First-principles data

We ran r²SCAN on Au2Pd5Y [No. 139] and found that its elastic tensor component C11 is 192 GPa, its elastic tensor component C12 is 113 GPa, its elastic tensor component C13 is 138 GPa, its elastic tensor component C33 is 187 GPa, its elastic tensor component C44 is 73.2 GPa and its elastic tensor component C66 is 48.6 GPa.
We ran r²SCAN on Al5Ag3Ba2 [No. 72] and found that its elastic tensor component C11 is 77.2 GPa, its elastic tensor component C12 is 46.7 GPa, its elastic tensor component C13 is 43.3 GPa, its elastic tensor component C22 is 82.5 GPa, its elastic tensor component C23 is 45.1 GPa and its elastic tensor component C33 is 74.7 GPa.
We ran r²SCAN on In5FeHf [No. 123] and found that its elastic tensor component C11 is 128 GPa, its elastic tensor component C12 is 39.1 GPa, its elastic tensor component C13 is 64.9 GPa, its elastic tensor component C33 is 126 GPa, its elastic tensor component C44 is 32.6 GPa and its elastic tensor component C66 is 31.6 GPa.
We ran r²SCAN on sodium bisulfide (NaSH) [No. 11] and found that its elastic tensor component C46 is 2.9 GPa.